Interstitial H in Zn5Se4S (space group R3m) was studied in DFT-HSE06, where its transition level above valence band (+1/-1) equals 1.67 eV and its transition level below conduction band (+1/-1) equals 0.78 eV. V_Cd in CsErCdTe₃ (space group Cmcm) was studied in r2SCAN+rVV10 with HSE06 band edges (remark: 4f levels left out), where its transition level above valence band (-1/-2) equals 0.77 eV and its transition level below conduction band (-1/-2) equals 1.43 eV. As_Se in La₄N₂Se₃ (space group C2/c) (Wyck. 8f, x/a = 0.12, y/b = 0.13, z/c = 0.54) was studied in r2SCAN+rVV10 with HSE06 band edges, where its transition level above valence band (+1/0) equals 0.64 eV, its transition level below conduction band (+1/0) equals 1.74 eV, its transition level above valence band (0/-1) equals 0.96 eV and its transition level below conduction band (0/-1) equals 1.42 eV. Within PBE0, In on Hf's site next to Sr on Hf's site in monoclinic HfO2 (space group P21/c) (remark: the host may rearrange around In_Hf–Sr_Hf(+2); the host may rearrange around In_Hf–Sr_Hf(0)) is found to have a transition level above valence band (+2/0) of 0.60 eV. V_Zn in Sr₂ZnP₂ (space group Ibam) was studied in r2SCAN+rVV10 with HSE06 band edges, where its transition level above valence band (0/-1) equals 0.02 eV, its transition level below conduction band (0/-1) equals 1.38 eV, its transition level above valence band (-1/-2) equals 0.10 eV and its transition level below conduction band (-1/-2) equals 1.30 eV. Within DD-RSH-CAM, V_O in SrSn(PO₄)₂ (space group C2/c) (Wyck. 8f, x/a = 0.05, y/b = 0.28, z/c = 0.1) (remark: further charges may be stable) is found to have a transition level above valence band (+2/0) of 4.89 eV and a transition level below conduction band (+2/0) of 3.50 eV. Li on Be's site in La3BeAlS7 (space group P63) was studied in DD-RSH-CAM, where its transition level above valence band (+1/-1) equals 0.85 eV and its transition level below conduction band (+1/-1) equals 2.47 eV. As measured, SiC (4H, P63mc) has a defect level above the valence band of 0.28 eV (for B, acceptor, hexagonal site). As measured, SiC (phase not stated) has a defect level above the valence band of 350 meV (for B, acceptor, activation energy at low doping). B on C's site in 24R-SiC (space group R3m) (site 3a at 0 0 0.24) was studied in r2SCAN with HSE06 band edges, where its transition level above valence band (+1/0) equals 0.34 eV, its transition level below conduction band (+1/0) equals 2.27 eV, its transition level above valence band (0/-1) equals 1.00 eV and its transition level below conduction band (0/-1) equals 1.61 eV. Within DFT-HSE06, Nb_Mg in columbite MgNb₂O₆ (remark: further charges may be stable) is found to have a transition level above valence band (0/-1) of 4.49 eV, a transition level below conduction band (0/-1) of 0.82 eV, a transition level above valence band (-1/-3) of 4.52 eV and a transition level below conduction band (-1/-3) of 0.79 eV. Al_Sn in Be₂Sn₂As₃P (space group C2) was studied in DFT-HSE06, where its transition level above valence band (0/-1) equals 0.03 eV and its transition level below conduction band (0/-1) equals 1.33 eV. Within r2SCAN with HSE06 band edges, Cl on O's site in Ga4SiO8 (space group C2/m) (site 4i at 0.35 0 0.54) is found to have a transition level above valence band (+1/0) of 3.65 eV, a transition level below conduction band (+1/0) of 0.95 eV and a transition level above valence band (0/-1) of 4.09 eV. Oᵢ in BaAl₄O₇ (space group Pmn2₁) was studied in DFT-HSE06, where its transition level above valence band (+1/0) equals 0.80 eV, its transition level below conduction band (+1/0) equals 5.26 eV, its transition level above valence band (0/-2) equals 2.63 eV and its transition level below conduction band (0/-2) equals 3.43 eV.